## ordered Ba₀.₈₇₅Ca₀.₁₂₅O₂ (Cm)
r2SCAN, harmonic, at constant volume results
harmonic heat capacity at 298 K by r2SCAN: 63.9 J/(mol K)

## CoGaSe₃ (Cmc2₁)
PET-MAD, harmonic, on a structure that the potential relaxed and DFT didn't results
ratio of the lowest phonon gap's upper edge to its lower (1 if there is no gap) by a learned potential: 1
zero-point energy by a learned potential: 33.4 meV per atom
vibrational entropy at 298 K by a learned potential: 161.5 J/(mol K)

## SrPt₂Bi₂ (P4/nmm)
r2SCAN+rVV10 results
energy above hull: 50 meV/atom
cohesive energy: 4.45 eV/atom
states at Fermi level: 0.50 per eV per atom
unenhanced Sommerfeld coefficient: 5.90 mJ/(mol K²)
density: 11.76 g/cm³
formation energy with spin-orbit coupling: -0.497 eV/atom

## CaMg6ZnO8 (P4/mmm)
r²SCAN results
vibrational entropy (50 K): 5 J/(mol K)
vibrational entropy (100 K): 38 J/(mol K)
vibrational entropy (200 K): 154 J/(mol K)
vibrational entropy (298 K): 264 J/(mol K)
vibrational entropy (600 K): 507 J/(mol K)
vibrational entropy (1000 K): 702 J/(mol K)

## CrMn₂Zn (Fm-3m)
r²SCAN results
energy above hull: 0.0 meV/atom
cohesive energy: 2.93 eV/atom
states at Fermi level: 0.44 per eV per atom
unenhanced Sommerfeld coefficient: 4.12 mJ/(mol K²)
density: 6.63 g/cm³

## NiCuAl (P6₃/mmc)
r²SCAN results
energy above hull: 93 meV/atom
cohesive energy: 4.40 eV/atom
states at Fermi level: 0.40 per eV per atom
unenhanced Sommerfeld coefficient: 2.82 mJ/(mol K²)
density: 6.99 g/cm³

## CrNiPt₂ (P4/mmm)
r²SCAN results
energy above hull: 28 meV/atom
cohesive energy: 5.16 eV/atom
states at Fermi level: 0.75 per eV per atom
unenhanced Sommerfeld coefficient: 7.04 mJ/(mol K²)
density: 15.22 g/cm³
formation energy with spin-orbit coupling: -0.279 eV/atom

## Ba2Pd6BP (R-3m)
r²SCAN results
energy above hull: 70 meV/atom
cohesive energy: 4.45 eV/atom
states at Fermi level: 0.40 per eV per atom
unenhanced Sommerfeld coefficient: 9.3 mJ/(mol K²)
density: 8.36 g/cm³

## Sr₂GaSnS₅ (Cmc2₁)
r²SCAN results
energy above hull: 66 meV/atom
cohesive energy: 4.16 eV/atom
states at Fermi level: 0.39 per eV per atom
unenhanced Sommerfeld coefficient: 8.37 mJ/(mol K²)
density: 4.06 g/cm³
formation energy with spin-orbit coupling: -1.438 eV/atom

## Y₄CoZn (C2/c)
r²SCAN results
energy above hull: 52 meV/atom
cohesive energy: 3.90 eV/atom
states at Fermi level: 0.72 per eV per atom
unenhanced Sommerfeld coefficient: 10.20 mJ/(mol K²)
density: 5.16 g/cm³

## FePb₂ (P4₂/mnm)
PBEsol+DMFT results
remark: not the ground state
electronic heat capacity coefficient γ: 15.309 mJ/(mol K²)

## MgAgAs-type ErAuSn
r²SCAN results
isochoric heat capacity (50 K): 35.4 J/(mol K)
isochoric heat capacity (100 K): 60.0 J/(mol K)
isochoric heat capacity (200 K): 70.5 J/(mol K)
isochoric heat capacity (298 K): 72.9 J/(mol K)
isochoric heat capacity (600 K): 74.4 J/(mol K)
isochoric heat capacity (1000 K): 74.7 J/(mol K)

## Hf6RuTe2 (P-62m)
r²SCAN results
energy above hull: 68 meV/atom
cohesive energy: 5.96 eV/atom
states at Fermi level: 0.50 per eV per atom
unenhanced Sommerfeld coefficient: 10.53 mJ/(mol K²)
density: 12.61 g/cm³
formation energy with spin-orbit coupling: -0.510 eV/atom

## CrRuO₄ (Cmmm)
r2SCAN+U results
energy above hull: 7 meV/atom
states at Fermi level: 0.34 per eV per atom
unenhanced Sommerfeld coefficient: 4.80 mJ/(mol K²)
density: 5.93 g/cm³

## PdGe₂ (Pnnm)
r2SCAN, harmonic, at constant volume results
harmonic heat capacity at 298 K by r2SCAN: 71.4 J/(mol K)

## Sn2SeS (Pmn21)
r2SCAN+rVV10 results
vibrational entropy (50 K): 29.6 J/(mol K)
vibrational entropy (100 K): 70.8 J/(mol K)
vibrational entropy (200 K): 129.2 J/(mol K)
vibrational entropy (298 K): 166.8 J/(mol K)
vibrational entropy (600 K): 235.2 J/(mol K)
vibrational entropy (1000 K): 285.6 J/(mol K)

## YFeAl (Imma)
r²SCAN results
energy above hull: 50 meV/atom
cohesive energy: 4.40 eV/atom
states at Fermi level: 0.55 per eV per atom
unenhanced Sommerfeld coefficient: 3.87 mJ/(mol K²)
density: 5.09 g/cm³

## Bi₆SnO₁₂ (R-3)
r²SCAN results
energy above hull: 96 meV/atom
cohesive energy: 3.93 eV/atom
states at Fermi level: 0.44 per eV per atom
unenhanced Sommerfeld coefficient: 19.8 mJ/(mol K²)
density: 9.06 g/cm³
formation energy with spin-orbit coupling: -1.086 eV/atom

## La₂Ru₂Cd (Immm)
PBEsol+DMFT results
electronic heat capacity coefficient γ: 11.050 mJ/(mol K²)

## Ca₅MgS₆ (C2/m)
r²SCAN results
isochoric heat capacity (50 K): 48 J/(mol K)
isochoric heat capacity (100 K): 157 J/(mol K)
isochoric heat capacity (200 K): 250 J/(mol K)
isochoric heat capacity (298 K): 275 J/(mol K)
isochoric heat capacity (600 K): 293 J/(mol K)
isochoric heat capacity (1000 K): 298 J/(mol K)

## WV3S2Se6 (P3m1), on the lattice of WMo3S2Se6
PBEsol+DMFT results
electronic heat capacity coefficient γ: 44.16 mJ/(mol K²)

## RhPd₈Zn₂ (C2/m)
r²SCAN results
energy above hull: 42 meV/atom
cohesive energy: 3.97 eV/atom
states at Fermi level: 0.97 per eV per atom
unenhanced Sommerfeld coefficient: 25.1 mJ/(mol K²)
density: 11.27 g/cm³

## Sc₂Pd₃Si (P6₃/mmc)
r²SCAN results
energy above hull: 80 meV/atom
cohesive energy: 5.05 eV/atom
states at Fermi level: 0.47 per eV per atom
unenhanced Sommerfeld coefficient: 6.66 mJ/(mol K²)
density: 7.37 g/cm³

## Hf₄NbGe₄ (Pnma)
r2SCAN, harmonic, at constant volume results
harmonic heat capacity at 298 K by r2SCAN: 211.5 J/(mol K)